DFT results

At the DFT (r2SCAN) level, Ag2Au4Sr in I4/mmm shows a states at Fermi level with spin-orbit coupling of 0.36 per eV per atom.
According to DFT (r2SCAN), Hf3SbTa in C2/m has a states at Fermi level with spin-orbit coupling of 0.74 per eV per atom.
According to r2SCAN+rVV10, Bi2RhY in P4/nmm has a states at Fermi level with spin-orbit coupling of 0.48 per eV per atom.
At the DFT (r2SCAN) level, Sc5Au2In4 in Pbam shows a states at Fermi level with spin-orbit coupling of 0.54 per eV per atom.
At the r2SCAN+rVV10 level, PaTe4Tl5 in C2/m shows a states at Fermi level with spin-orbit coupling of 0.13 per eV per atom.
According to DFT (r2SCAN), Fe2Sb in I4/mmm has a states at Fermi level with spin-orbit coupling of 0.44 per eV per atom.
According to DFT (r2SCAN), Pd2PtSn4 in C2/m has a states at Fermi level with spin-orbit coupling of 0.37 per eV per atom.
At the DFT (r2SCAN) level, Ba2Rh2Sn3 in C2/m shows a states at Fermi level with spin-orbit coupling of 0.43 per eV per atom.